Simulation summary

At the BEEF-vdW level, In2GaSb3 (C2/c) shows an average DOS within approximately ±0.4 eV of the Fermi level of 0.588 states/eV per atom.
At the r2SCAN level, Co1 Sc2 Zn3 (R-3m, #166) shows a bare Drude plasma energy of 4.43 eV, a lowest bare plasma energy over all polarisations of 3.75 eV, an energy of the lowest plasmon mode of 13.68 eV, a plasmonic figure of merit −ε′/ε″ at 633 nm of 0.43, a solar absorptance at zero transmittance of 39 % and a daylight transmittance of a 10 nm film of 29 %.
According to r2SCAN, C1 F1 O3 Tl3 (P6₃/m, #176) has an O quadrupolar coupling constant CQ (absolute value) of 6.82 MHz, a highest O NQR frequency of 1.85 MHz, an electric field gradient Vzz at F of -1.75 ×10²¹ V/m² and a fluorine electric field gradient (EFG) asymmetry parameter of 0.00.
According to r2SCAN+U, Fe1 O4 Se1 (Cmcm, #63) has a nearest-neighbour Se–O distance of 1.63 Å and a nearest-neighbour Fe–O distance of 2.04 Å.
At the r2SCAN level, Ga2 Ge1 N4 Zn1 (I-4, #82) shows a minimum optical phonon frequency ω_min at the Γ point (imaginary modes negative) of 180.8 cm-1.
According to r2SCAN+U, ordered Mg₀.₂Cd₀.₈S (I-4, #82) has a magnetic moment of 0.0 μ_B/atom.
According to r2SCAN+rVV10, Sr(001) on AlN(10−10) (wurtzite structure) (remark: this method failed its lab check) has a work of separation of 1.45 J/m², an adhesion energy Wad (capped at twice the metal's surface energy) of 0.84 J/m² and a contact angle of 0 °.
At the r2SCAN level, the 119Sn Mössbauer spectrum of InGa3Sn3 (P63/m) shows a δ(Sn) relative to CaSnO₃ or SnO₂ of 2.87 mm/s, a nuclear quadrupole splitting of Sn of -0.26 mm/s, an electric field gradient Vzz at Sn of 2.78 ×10²¹ V/m² and a tin electric field gradient (EFG) asymmetry parameter of 0.97.
According to r2SCAN, Eu1 Ni2 P4 (Fddd, #70) has a Ni quadrupolar coupling constant CQ (absolute value) of 7.40 MHz, a highest Ni NQR frequency of 3.81 MHz, an electric field gradient Vzz at P of 7.08 ×10²¹ V/m² and a phosphorus electric field gradient (EFG) asymmetry parameter of 0.88.
According to r2SCAN, Ni1 Rh4 Y5 (P4/mmm, #123) has a plasma frequency ωp of 4.07 eV, a vF,rms of 5.12 ×10⁵ m/s, a figure of merit ρ0λ of 17.0 ×10⁻¹⁶ Ω m², a ħω_p,min of 3.45 eV, a highest plasma frequency ωp in any direction of 5.09 eV and an electrical resistivity times electron mean free path (ρ·λ) for transport along the best axis of 12.7 ×10⁻¹⁶ Ω m².
At the r2SCAN level, H4 K2 Zn1 (Pnma, #62) shows a B/G of 1.45, a speed of sound (longitudinal) of 4.11 km/s, a shear-wave speed cs of 2.46 km/s, a Debye sound velocity vD of 2.73 km/s, a θ_Debye of 321 K and a theoretical minimum κL of 0.79 W/m-K.
According to r2SCAN+U, a Ca2 Mn1 O6 Ta1(010) slab (P2₁/m, #11) (outermost layer 2 O, subsurface MnTa, from the bulk band edges) has a surface ionisation energy of 5.3 eV.
According to r2SCAN, Co3 Ga2 Mn3 (Pmmm, #47) has a mean Bader atomic volume of manganese of 11.7 Å³, a mean Bader atomic volume of cobalt of 12.8 Å³ and a mean Bader atomic volume of gallium of 14.3 Å³.
According to r2SCAN, Ba3BN3 (P4/mmm) has a ⟨ε∞⟩ of 5.66.
At the r2SCAN level, Ge4 Mn1 Pd3 Sr2 (P-4m2, #115) (remark: metallic, and in good metals electrons carry most of the heat) shows a B/G of 2.58, a speed of sound (longitudinal) of 4.29 km/s, a shear-wave speed cs of 2.17 km/s, a Debye sound velocity vD of 2.43 km/s, a θ_Debye of 267 K and a theoretical minimum κL of 0.65 W/m-K.
At the r2SCAN level, Mn1 Ru5 Ti4 (P4/mmm, #123) shows an incompressibility of 216 GPa.
According to PBEsol, Mg4 Rb1 Sb3 (P4/mmm, #123) ([001] axis strained uniaxially by +0.5%) has a conduction-band effective mass of 0.36 m_0.
At the r2SCAN level, Hf2 Mg1 Pd3 (P4/mmm, #123) shows a Hf quadrupolar coupling constant CQ (absolute value) of 23.4 MHz and a highest Hf NQR frequency of 5.00 MHz.
At the r2SCAN level, Cu1 In4 Mg1 (I4/mcm, #140) shows a C11 of 92.8 GPa, a C12 of 30.2 GPa, a C13 of 39.2 GPa, a C33 of 93.0 GPa, a C44 of 22.7 GPa and a C66 of 21.5 GPa.
According to r2SCAN, WFeNi14 (P4/mmm) has a calculated band gap including spin-orbit coupling of 0.00 eV.
At the r2SCAN+rVV10 level, C₁₂H₁₈Cl₂N₂PdS (P-1, #2) shows a conduction-band effective mass of 11.00 m_0.
At the r2SCAN level, BaAg4Ge (Cmcm) shows a mean Bader atomic volume of barium of 27.9 Å³, a mean Bader atomic volume of silver of 22.7 Å³ and a mean Bader atomic volume of germanium of 24.3 Å³.
At the r2SCAN+rVV10 level, P-3m1 CaMg2As2(0001) on Fd-3m Si(111) shows a shortest interatomic distance across the interface of 2.48 Å.
According to r2SCAN+rVV10, the tetragonal TiAlN₂(001) [rock salt (100)]/cubic Au(100) interface, coincidence cell 2 has a work of separation of 2.33 J/m², a shortest interatomic distance across the interface of 2.71 Å and a contact potential across the interface of -3.56 eV.
At the r2SCAN and r2SCAN+rVV10 level, NaSrAs (P-62m) shows a no of 2.701 and a n (E ∥ c) of 2.693.
At the HSE06 level, Mn1 Ni6 (C2/m, #12) shows a calculated Eg of 0.0 eV.
According to r2SCAN shifted to the HSE06 gap, CuNbO3 (P21/c) has a calculated energy difference ΔE (absorption onset minus band gap) of 0.33 eV, a coefficient of direct absorption for 589 nm light of 0.65 per μm and an ideal solar conversion efficiency of a 0.5 micron thick PV cell without phonon-assisted absorption of 17.3 %.
At the HSE06 level, Cs₂Ag₂Ni(SCN)₆·2H₂O (P2₁/c, #14) shows a calculated smallest valence-to-conduction band separation at the same k-point of 4.42 eV.
According to r2SCAN+rVV10 shifted to the HSE06 gap, C₃H₁₃Cl₂N₃OPt (P-1, #2) has a n(589 nm) at 12° from the b axis of 1.71, a n(589 nm) at 38° from the a axis of 1.76 and a principal refractive index at 589 nm (axis inclined 46° to c) of 1.83.
According to HSE06 + SOC, holes in F1 O3 Se1 Y1 (P2₁/m, #11) has a Seebeck coefficient at 300 K and a carrier concentration of 1e+18 cm⁻³ of 672 μV K⁻¹, a Seebeck coefficient at 300 K and a carrier concentration of 1e+19 cm⁻³ of 474 μV K⁻¹, a Seebeck coefficient at 300 K and a carrier concentration of 1e+20 cm⁻³ of 278 μV K⁻¹ and a Seebeck coefficient at 300 K and a carrier concentration of 1e+21 cm⁻³ of 106 μV K⁻¹.
At the LDA level, K2MgC2O6 (R-3m) (remark: doubtful: it includes the strain energy of another functional's geometry) shows a formation energy from the elements of -2.2 eV/atom.
At the r2SCAN level, C1 Mg1 N2 (P6₃/mmc, #194) ([1-100] axis strained uniaxially by -2.4%) shows a strain-induced change in total energy of 3.107 meV per atom and a uniaxial stress (tension positive) of -3.525 GPa.